First-principles data

According to r2SCAN, α-MnAs (space group P63/mmc) has a dominant Raman mode frequency of 156 1/cm. At the PBEsol level, CuAg₂W (space group P4/mmm) shows a volume of 14.9 Å^3/atom. According to r2SCAN, GaMnCrMo (space group F4̄3m) has a ⟨q_Bader⟩(Mo) of -0.26 e, a ⟨q_Bader⟩(Cr) of 0.40 e, a ⟨q_Bader⟩(Mn) of 0.35 e and a ⟨q_Bader⟩(Ga) of -0.48 e. According to PET-OMAD-S (machine-learned potential), La3RuSi (space group Pm-3m) has a polycrystalline shear modulus in the Voigt-Reuss-Hill approximation of 12.03 GPa, a polycrystalline Young's modulus (Hill) of 33.57 GPa, a c11 of 88.81 GPa, a c12 of 35.42 GPa, a c44 of 6.59 GPa and a polycrystalline Poisson's ratio ν (Hill average) of 0.395. At the r2SCAN+U level, TaCrCuO₆ (space group P4₂nm) shows a volume of 10.3 Å^3/atom. At the HSE06 + spin-orbit coupling level, positive charge carriers (holes) in CaSeO₄ (space group Cmce) shows a Seebeck coefficient at 300 K and a carrier concentration of 1e+18 cm⁻³ of 700 uV/K, a Seebeck coefficient at 300 K and a carrier concentration of 1e+19 cm⁻³ of 502 uV/K, a Seebeck coefficient at 300 K and a carrier concentration of 1e+20 cm⁻³ of 309 uV/K and a Seebeck coefficient at 300 K and a carrier concentration of 1e+21 cm⁻³ of 139 uV/K. According to r2SCAN+rVV10, a neutral S vacancy in Zn4S2SeTe (space group P-4m2) (32-atom cell) has a calculated maximum bandgap in the neighbourhood of the Fermi energy of 1.695 eV and a calculated E_LUMO − E_HOMO of 1.695 eV. At the r2SCAN with HSE06 band edges level, the point defect F_O in Ca₅Ge₃O₁₁ (space group P1̄) (2i Wyckoff site with reduced coordinates (0.29, 0.99, 0.1)) shows a zero-phonon line for hole capture in charge state -1 of 3.23 eV, an E_rel (h⁺ capture at q = -1) of 1.57 eV, an average phonon energy ⟨ħω⟩ for hole trapping at a defect of charge -1 of 50 meV, a S (Huang–Rhys, lower bound) for h⁺ capture at q = -1 of 31.4, a classical activation energy for non-radiative capture of a hole by the defect with charge -1 of 0.44 eV and a peak emission energy Eem for hole capture at charge -1 (if radiative) of 1.66 eV. According to MVS, Rb₂GeCl₅Br (space group I4mm) has a me* of 0.64 m_e. According to r2SCAN, Ga₂Pt₂PdAc (space group P3̄m1) has a 6d orbital population per Ac atom (occupied states) of 2.0, an Ac 6d-band center vs. EF (occupied states) of -2.92 eV, a 5f orbital population per Ac atom (occupied states) of 0.4, an Ac 5f-band center vs. EF (occupied states) of -2.75 eV, a 4d orbital population per Pd atom (occupied states) of 9.3 and a Pd 4d-band center vs. EF (occupied states) of -3.11 eV. At the PBEsol+DMFT level, La substituting for Y in Y2CoS2Te2O14 (space group P-1) (1 in 4) shows a largest long-lived d-shell local moment in the paramagnetic state of 2.863 Bohr magnetons and a maximum equal-time d-shell moment of 2.889 Bohr magnetons. According to r2SCAN, Zn₂Pt₃Sc (space group P4/mmm) has a Sc 3d PDOS at EF (states/eV/Sc atom) of 0.60, a Pt 5d PDOS at EF (states/eV/Pt atom) of 0.20 and a Zn 3d PDOS at EF (states/eV/Zn atom) of 0.007. At the r2SCAN level, CuMgYP₂ (space group P3m1) shows a high-frequency relative permittivity of 12.1, an ionic permittivity of 8.70, a refractive index (RI) of 3.48, an optical anisotropy Δn of 0.018, a sub-bandgap reflectance of 0.306 and an electronic contribution to the polarizability of 17.8 Å³ per formula unit. According to r2SCAN+rVV10, the tetragonal InGaSb₂(112) [zincblende (110)]/chalcopyrite AgInTe₂(110) heterointerface, fit 2 (remark: not checked against measurements) has a valence-band offset (InGaSb₂ minus AgInTe₂) of 0.38 eV and a conduction-band offset (InGaSb₂ minus AgInTe₂) of -0.15 eV. At the r2SCAN+rVV10 level, Y₃PrS₆ (space group P2₁/m) shows a bulk modulus of 78 GPa. At the r2SCAN level, Co₄CaAs₂ (space group P4₂/mnm) shows a Ca 3d PDOS at EF (states/eV/Ca atom) of 0.18, a Co 3d PDOS at EF (states/eV/Co atom) of 0.93, an As 4s PDOS at EF (states/eV/As atom) of 0.020 and an As 4p PDOS at EF (states/eV/As atom) of 0.35.